We ran r²SCAN on La₃IrGa₃Sn₂ [P6̄2m] and found that its partial DOS of La 5d states at EF per eV and La atom is 0.46, its partial DOS of La 4f states at EF per eV and La atom is 0.060, its partial DOS of Ir 5d states at EF per eV and Ir atom is 0.52, its partial DOS of Ga 4s states at EF per eV and Ga atom is 0.090, its partial DOS of Ga 4p states at EF per eV and Ga atom is 0.19 and its partial DOS of Sn 5s states at EF per eV and Sn atom is 0.045.
When rock-salt PaAs is calculated with r²SCAN, the partial DOS of Pa 6d states at EF per eV and Pa atom is 0.25, the partial DOS of Pa 5f states at EF per eV and Pa atom is 1.33, the partial DOS of As 4s states at EF per eV and As atom is 0.004 and the partial DOS of As 4p states at EF per eV and As atom is 0.022.